Computed values

Formula; Space group; System; Functional; VBM depth below vacuum [eV]
Rb2KAt3; P-3m1; (11-20) surface, 10.4 Å film; rev-vdW-DF2; 5.15